Within DFT-PBEsol, Cu10 Sn3 [P6₃/m] is found to have a bulk modulus of 133 GPa.